Cr2MnCo (P4mm) | DFT (r2SCAN) | absolute value of the nuclear quadrupole coupling constant of cobalt: 9.45 MHz | maximum cobalt nuclear quadrupole resonance (NQR) frequency: 2.03 MHz
Ca2ScTaN4 (P2/m) | DFT (r2SCAN) | absolute value of the nuclear quadrupole coupling constant of tantalum: 1648 MHz | maximum tantalum nuclear quadrupole resonance (NQR) frequency: 351 MHz